2H-CuAlO2 (space group P63/mmc) / r2SCAN meta-GGA / energy of formation: -2.29 eV per atom